Calculated properties

Cs3LaY2S6 [C2/m] (at 600 K) was studied in r2SCAN+rVV10, where its third-order anharmonic force in classically sampled thermal configurations as a percent of the harmonic force equals 27, its four-phonon share of heat-carrying phonon scattering in per cent equals 15 and its percentage of lattice thermal conductivity from wave-like tunnelling equals 12. iodine oxide trifluoride (IOF3) [P212121] was studied in r2SCAN shifted to the HSE06 gap + spin-orbit coupling, where its energy at which direct absorption first reaches 1 per micrometre equals 4.61 eV, its theoretical energy difference ΔE (absorption onset minus band gap) equals 0.08 eV, its energy at which direct absorption first reaches 10 per micrometre equals 5.09 eV, its optical absorption coefficient for vertical transitions at a wavelength of 589 nm equals 0.00 per μm and its ideal PCE at 0.5 μm absorber thickness (direct transitions only) equals 0.0 %.